{"compound": "InGaV2O8", "space_group": "C2/m, monoclinic", "method": "DFT-r2SCAN", "transverse speed of sound in a polycrystal [km/s]": 3.456, "elastic Debye temperature [K]": 493.0}
{"compound": "SrVO3", "space_group": "P-1", "system": "at 300 K", "method": "r2SCAN+U", "lattice thermal conductivity [W/(m K)]": 2.6, "isotopically pure lattice thermal conductivity [W/(m K)]": 2.7, "lattice thermal conductivity in 100 nm grains [W/(m K)]": 2.2, "lattice thermal diffusivity [mm²/s]": 1.2, "isochoric heat capacity [MJ/(m³ K)]": 2.22, "heat capacity weighted anharmonic linewidth percent of frequency": 3.7}
{"compound": "Ti2Ru5GaB2", "space_group": "P4/mbm, tetragonal", "method": "DFT-r2SCAN", "states at the Fermi level [per eV per atom]": 0.53}
{"compound": "ordered Mg0.5Hg0.5Te", "space_group": "P-4m2, tetragonal", "system": "+1% biaxial (001) strain at constant perpendicular cell length", "method": "DFT-r2SCAN", "energy relative to the unstrained cell [meV/atom]": 1.800, "mean in-plane stress, positive in tension [GPa]": 0.809}
{"compound": "RbAg3TiSe4", "space_group": "P-43m, cubic", "method": "r2SCAN+rVV10", "mean electron effective mass [electron masses]": 0.60}
{"compound": "Ca2Ru2O7", "space_group": "Ima2, orthorhombic", "method": "DFT-HSE06", "calculated least direct gap [eV]": 1.74}
{"compound": "Li5NbO5", "space_group": "C2/m, monoclinic", "system": "positive charge carriers (holes)", "method": "r2SCAN with spin–orbit coupling", "Seebeck coefficient at 300 K (doping 1e+18 per cm³) [μV/K]": 730, "Seebeck coefficient at 300 K (doping 1e+19 per cm³) [μV/K]": 531, "Seebeck coefficient at 300 K (doping 1e+20 per cm³) [μV/K]": 334, "Seebeck coefficient at 300 K (doping 1e+21 per cm³) [μV/K]": 148}
{"compound": "ordered ZrIn0.75Al0.25", "space_group": "P4/mmm, tetragonal", "method": "DFT-r2SCAN", "unscreened plasma energy of free electrons [eV]": 4.47, "least unscreened plasma energy over polarisations [eV]": 2.57, "lowest plasmon [eV]": 14.66, "sunlight absorbed by an opaque piece [%]": 46, "daylight through a 10 nm film [%]": 28, "width of hyperbolic range [eV]": 0.00}
{"compound": "Sr3TiO5", "space_group": "I4/mcm, tetragonal", "system": "electron transport", "method": "r2SCAN with spin–orbit coupling", "Seebeck coefficient at 300 K (doping 1e+18 per cm³) [μV/K]": -598, "Seebeck coefficient at 300 K (doping 1e+19 per cm³) [μV/K]": -400, "Seebeck coefficient at 300 K (doping 1e+20 per cm³) [μV/K]": -212, "Seebeck coefficient at 300 K (doping 1e+21 per cm³) [μV/K]": -78}
{"compound": "Cs2TlF5", "space_group": "C2/m, monoclinic", "method": "DFT-r2SCAN", "energy above hull [meV/atom]": 0.0, "cohesive energy [eV/atom]": 3.56, "density [g/cm³]": 5.62, "formation energy with spin-orbit coupling [eV/atom]": -2.564}
{"compound": "ZrNi4In", "space_group": "F-43m, cubic", "method": "DFT-r2SCAN", "shear modulus [GPa]": 74, "Young's modulus [GPa]": 196}
{"compound": "NiZn/ZnO(000-1) Schottky junction", "method": "DFT-r2SCAN", "interface energy [J/m²]": 1.40}
{"compound": "CaZn", "space_group": "Cmcm, orthorhombic", "system": "neutral Ca-site vacancy (V_Ca), 24-atom cell, Zn-rich growth conditions", "method": "DFT-r2SCAN", "formation energy [eV]": 1.50}
{"compound": "Tl2CuF4", "space_group": "I4/mmm", "method": "r2SCAN+U", "mean Bader charge (Tl) [e]": 0.87, "mean Bader charge (Cu) [e]": 1.42, "mean Bader charge (F) [e]": -0.79}
{"compound": "HfGe2O6", "space_group": "C2/c, monoclinic", "system": "interstitial Sc atom (Sc_i)", "method": "r2SCAN, against HSE06's band edges", "defect's deepest level, from the nearer band edge [eV]": 2.47}
{"compound": "CrRh4CuGa2", "space_group": "P4/mmm, tetragonal", "system": "at 7.5 GPa", "method": "PBEsol+DMFT", "largest lasting moment of a d shell in the paramagnet [μB]": 2.883, "largest instantaneous moment of a d shell [μB]": 3.229}